We ran rVV10 on TiHf2S6 [P-3m1] and found that its volume of the unit cell (Z = 1) is 195.5 Å³.
We ran PET-OMAD-S+D3(BJ) (machine-learned potential) on HfCl4 [P2/c] and found that its volume of the unit cell is 254.0 Å³ and its number of atoms in the cell is 10.
We ran r2SCAN+rVV10 on ordered GaSe0.5S0.5 [R3m] and found that its volume of the unit cell (hexagonal axes) is 277.2 Å³ and its number of atoms in the cell is 12.
We ran PET-OMat-S (machine-learned potential) on WPO4F [C2/c] and found that its volume of the unit cell is 401.0 Å³ and its number of formula units Z is 4.